Computed values

rhombohedral Sc₅B₂N₇ (R3m, rhombohedral) / DFT-r2SCAN / cell volume V (hexagonal axes, Z = 3): 514.5 Å³ / volume per atom: 12.25 Å³